Calculated properties

When Ti<sub>2</sub>TaFe (P4/mmm) is calculated with PBEsol, the cell volume (4 atoms) is 58.95 Å³.

We ran HSE06 on BaMgSi (Pnma) and found that its unit cell volume (12 atoms) is 332.6 Å³.

When HfTiSe<sub>2</sub>Te<sub>2</sub> (P3m1) is calculated with LDA, the volume of the conventional unit cell is 144.4 Å³ and the number of atoms in the cell is 6.

We ran r2SCAN on Rb<sub>2</sub>AgRhF<sub>6</sub> (Fm-3m) and found that its volume of the conventional unit cell (Z = 4) is 653.6 Å³ and its volume per atom is 16.34 Å³.

When Pb<sub>3</sub>MgHg<sub>2</sub>Te<sub>6</sub> (Cmmm) is calculated with PBEsol, the volume of the conventional unit cell (24 atoms) is 721.5 Å³.

We ran vdW-DF-C09 on Sc<sub>2</sub>Ge<sub>2</sub>Se<sub>5</sub> (P-3m1) and found that its unit cell volume is 211.3 Å³ and its number of atoms in the cell is 9.

When magnesium silicon phosphide (MgSiP<sub>2</sub>) (Cm) is calculated with PET-MAD-S 1.6 (machine-learned potential), the volume of the conventional unit cell (Z = 4) is 336.9 Å³.

When Si<sub>7</sub>Ge (R3) is calculated with GFN1-xTB (tight binding), the unit cell volume (hexagonal axes) is 486.5 Å³ and the number of formula units Z is 3.

We ran r2SCAN+SOC on cesium hydrosulfide (CsHS) (R3m) and found that its cell volume (hexagonal axes, Z = 3) is 280.0 Å³.

When Cd<sub>5</sub>MgS<sub>6</sub> (C2/m) is calculated with PBEsol, the cell volume (Z = 2) is 464.0 Å³ and the volume per atom is 19.33 Å³.

We ran PET-OMat-S (machine-learned potential) on Hg2InGa3Se8 (C2) and found that its volume of the unit cell is 789.9 Å³ and its number of formula units Z is 2.

We ran PET-OMat-S+D3(BJ) (machine-learned potential) on Hg2Zn3CdS2Se4 (P1) and found that its unit cell volume is 294.5 Å³ and its number of formula units Z is 1.